Computed values

[DFT-r2SCAN] SrCaU2O8 [C2/m]: conventional cell volume (72 atoms) = 951.8 Å³
[DFT-r2SCAN] Bi₂LaO₄I [#123]: unit cell volume = 157.3 Å³, number of formula units Z = 1
[DFT-r2SCAN] Zn₂Mg₂Ba₂B₃As₄N₃ [#150]: unit-cell volume (Z = 1) = 316.0 Å³
[r2SCAN+rVV10] BaCsPS₄ [#62]: unit cell volume (Z = 4) = 793.5 Å³
[DFT-PBEsol] NaOH [Pbcm]: conventional cell volume = 114.1 Å³, number of atoms in the cell = 12
[DFT-PBEsol] ordered AlAs₀.₁₂₅P₀.₃₇₅Sb₀.₅ [#160]: cell volume V (hexagonal axes, 48 atoms) = 1199 Å³
[DFT-PBE] AlInZn₃O₆ [#160]: unit cell volume (hexagonal axes, Z = 3) = 393.8 Å³, volume per atom = 11.93 Å³
[DFT-PBEsol] Nb₂Ca₄S₉ [#176]: unit-cell volume = 715.1 Å³, number of formula units Z = 2, volume per atom = 23.84 Å³
[r2SCANh] B₃C₂N₃ [#44]: unit cell volume (16 atoms) = 149.4 Å³, volume per atom = 9.340 Å³
[DFT-PBEsol] Al₃Ga₃In₂As₈ [#156]: cell volume V = 385.7 Å³, number of formula units Z = 1
[CHGNet 0.3.0 (machine-learned potential)] γ-CuBr: volume of the unit cell (8 atoms) = 184.4 Å³, volume per atom = 23.05 Å³
[DFT-r2SCAN] SnCo₅Y₁₂ [#71]: unit cell volume (Z = 2) = 894.2 Å³
[DFT-r2SCAN] Ca4SbAsO [I4mm]: unit cell volume = 340.2 Å³, number of formula units Z = 2
[MACE-MPA-0 (machine-learned potential)] TiSe₂ [#60]: unit cell volume = 268.4 Å³, number of atoms in the cell = 12
[CHGNet 0.3.0+D3(BJ) (machine-learned potential)] GeSiO4 [P63]: unit cell volume (12 atoms) = 196.6 Å³, volume per atom = 16.38 Å³
[r2SCAN+SOC] TiCu₂Ag₂Te₄ [#121]: volume of the unit cell (Z = 2) = 479.1 Å³, volume per atom = 26.61 Å³
[PET-OMAD-S (machine-learned potential)] AlAu [#221]: unit cell volume = 32.02 Å³, number of atoms in the cell = 2
[r2SCAN+rVV10] CrAuTe₄ [#10]: unit cell volume (Z = 1) = 166.1 Å³, volume per atom = 27.69 Å³
[r2SCAN+rVV10] Fr2Zn3I8 [Cm]: unit cell volume (26 atoms) = 1060 Å³
[DFT-r2SCAN] Ru₂Y₂Ge [#71]: cell volume V = 198.9 Å³, number of atoms in the cell = 10
[DFT-r2SCAN] ZrNiIrSn [F-43m]: unit cell volume = 264.8 Å³, number of formula units Z = 4
[SevenNet-l3i5 (machine-learned potential)] BaAl2HfO6 [R32]: volume of the conventional unit cell (hexagonal axes, Z = 3) = 332.0 Å³, volume per atom = 11.07 Å³
[PET-MAD-S 1.6 (machine-learned potential)] AuCuSnBi [P3m1]: cell volume V (4 atoms) = 88.33 Å³
[mBEEF] Hg₃SSeTe [#8]: conventional cell volume = 361.1 Å³, number of formula units Z = 2